DFT results

formula & symmetry & method & result \\
\hline
Sn(CO$_3$)$_2$ & Pa$\bar{3}$, No. 205 & DFT (r2SCAN) & cell volume 428.4 Å³; number of formula units Z 4 \\
CuAl$_5$S$_8$ thiospinel & - & AM05 & conventional cell volume (56 atoms) 992.0 Å³ \\